Calculated properties

Calculations on Sr3BaOTe3 (P4/nmm) with HSE06 yield a calculated Eg (direct) of 2.32 eV. Calculations on the Ti-Mo-Al compound Ti2MoAl5 (I4/mmm) with LDA yield a formation energy per atom of -0.32 eV atom⁻¹. With r2SCAN+rVV10, we obtain for sodium praseodymium telluride (NaPrTe2) (Fd-3m) (remark: 4f levels left out) an energy above the convex hull of 0.0 meV/atom, a theoretical density of 5.22 g/cc and a ΔEf with SOC of -1.563 eV atom⁻¹. With PBEsol, we obtain for TiMo2Ru3 (P4/mmm) (on the lattice of TiTa2Ru3) a minimum optical phonon frequency ω_min at the Γ point (imaginary modes negative) of -85.78 cm-1.